Crystal; Symmetry; Case; Theory; Result
(100) ScRhGe surface; Pnma; terminated by Sc over Rh; r2SCAN; perpendicular relaxation of the outermost scandium atoms away from the slab's central plane -0.28 angstrom
(112̄0) WFeP₈ surface; P3̄1c; terminated by P over P and P; r2SCAN; perpendicular relaxation of the outermost phosphorus atoms away from the slab's central plane 0.01 angstrom
(112) BaCuAgSb₂ surface; P4/nmm; terminated by Cu over Sb; r2SCAN+rVV10; perpendicular relaxation of the outermost copper atoms away from the slab's central plane -0.62 angstrom
(101̄0) Y₆RhSb₂ surface; P6̄2m; terminated by Y over Sb; r2SCAN+rVV10; perpendicular relaxation of the outermost yttrium atoms away from the slab's central plane -0.21 angstrom